compound & symmetry & system & theory & remark & result \\
\hline
orthorhombic FOY & Pnma & Zr atom occupying an Y lattice site & r²SCAN with HSE06 band edges & further charges may be stable & (0/+1) level relative to the valence band maximum 5.32 eV; (0/+1) level's depth below the conduction band minimum 1.33 eV \\
tetragonal rutile O₂Sn & - & S atom occupying an O lattice site & DFT-HSE06 & - & (0/+1) level relative to the valence band maximum 0.93 eV; (0/+1) level's depth below the conduction band minimum 1.91 eV \\
monoclinic BaO₈P₂Si & C2/m & As atom occupying a Si lattice site & r²SCAN with HSE06 band edges & - & (0/+1) level relative to the valence band maximum 3.57 eV; (0/+1) level's depth below the conduction band minimum 3.83 eV; (-1/0) level relative to the valence band maximum 3.73 eV; (-1/0) level's depth below the conduction band minimum 3.66 eV; (-2/-1) level relative to the valence band maximum 6.07 eV; (-2/-1) level's depth below the conduction band minimum 1.32 eV \\
gamma-BLiO₂ & - & F atom occupying an O lattice site & DFT-HSE06 & - & (-1/+1) level relative to the valence band maximum 6.66 eV; (-1/+1) level's depth below the conduction band minimum 2.55 eV \\